Simulation summary

## YCu2ScO2Se2 (P4mm), holes
HSE06 with spin–orbit coupling results
highest power factor over relaxation time (300 K): 26 ×10¹⁰ W/(m K² s)
highest power factor over relaxation time (600 K): 63 ×10¹⁰ W/(m K² s)
highest power factor over relaxation time (900 K): 85 ×10¹⁰ W/(m K² s)